DFT results

crystal; space group; case; functional; remark; result
titanium nickel silicide (TiNiSi); P6₃mc; -; AM05; -; DOS near E_F (about ±0.2 eV) 0.316 states/eV per atom
C₅H₇I₃N₂; P1̄; -; r²SCAN+rVV10; -; "C 2p electron count per atom (filled states) 2.6; normalized first moment of the occupied C 2p projected density of states about the VBM -5.51 eV; H 1s electron count per atom (filled states) 0.6; normalized first moment of the occupied H 1s projected density of states about the VBM -6.94 eV; N 2p electron count per atom (filled states) 3.6; normalized first moment of the occupied N 2p projected density of states about the VBM -6.53 eV"
Pd8Pt2Ga; C2/m; -; r2SCAN; -; "shear elastic modulus 50.8 GPa; elastic modulus (E) 140 GPa; lateral contraction ratio ν 0.38; calculated density 13.3 g/cm³; incompressibility K 199 GPa; universal anisotropy index A^U 1.6"
Ca6Au2In; Immm; -; r2SCAN; -; "bulk resistivity times mean free path along the axis where the product is largest 51.0 ×10⁻¹⁶ Ω m²; spin polarization of the current 2 %"
barium platinum silicide (BaPt₄Si₄); I4/m; -; r2SCAN; -; "N_5d(E_F) of Ba in states/(eV·Ba atom) 0.63; N_5d(E_F) of Pt in states/(eV·Pt atom) 0.095; N_3p(E_F) of Si in states/(eV·Si atom) 0.15"
intermetallic NbCoGa₂; P4/mmm; uniaxial strain ε = -1% along [100]; PBEsol+DMFT; -; "max. long-lived d moment (PM state) 0.319 μB; largest instantaneous d-shell magnetic moment 1.708 μB; mass enhancement factor 1.503"
LaHfSbO6; P312; -; r2SCAN; -; "electron polaron coupling constant α 2.37; polaronic binding energy of a conduction electron 149 meV; polaronic electron mass 0.90 m₀; average LO phonon energy 61 meV"
intermetallic Nb₂Be₁₇; R3̄m; -; r²SCAN with spin–orbit coupling; The undoped crystal's own electrons and holes change the coefficient by 10 μV/K or more up to 10²¹ per cm³ at 300 K, up to 10²¹ at 600 K and up to 10²¹ at 900 K, and the second set's often at heavier doping and lower temperature too. Those values hang on the overlap, and on giving electrons and holes the same relaxation time; "undoped a-axis Seebeck coefficient at 300 K 5 μV K⁻¹; undoped a-axis Seebeck coefficient at 600 K 10 μV K⁻¹; undoped a-axis Seebeck coefficient at 900 K 14 μV K⁻¹; intrinsic S_cc(300 K) 3 μV K⁻¹; intrinsic S_cc(600 K) 5 μV K⁻¹; intrinsic S_cc(900 K) 6 μV K⁻¹"